Calculated properties

## NaO₆ScSe₂ (P3̄)
r2SCAN+rVV10 results
volume of the unit cell: 152.1 Å³
number of formula units Z: 1

## AgPb (Pm3̄m)
EAM (force field) results
cell volume (2 atoms): 46.29 Å³
volume per atom: 23.15 Å³

## scheelite-type lutetium vanadate
PET-OMat-S (machine-learned potential) results
unit cell volume (Z = 4): 277.6 Å³

## MoPtS₆Sn (Cm)
r2SCAN+rVV10 results
volume of the unit cell (18 atoms): 370.8 Å³